DFT results

## Ni6SnAs (P4/mmm)
r2SCAN results
electrons per atom (filled shells, Ni 3d): 8.9
band centre from the Fermi level (filled shells, Ni 3d): -2.08 eV
electrons per atom (filled shells, Sn 5s): 1.5
band centre from the Fermi level (filled shells, Sn 5s): -8.93 eV
electrons per atom (filled shells, Sn 5p): 2.9
band centre from the Fermi level (filled shells, Sn 5p): -4.87 eV

## platinum bismuth phosphide Pt4BiP (No. 12)
r2SCAN results
absorption of a small sphere in water (400 to 700 nm): 13 μm²/μm³
absorption of a small sphere in water (700 to 1350 nm): 4.1 μm²/μm³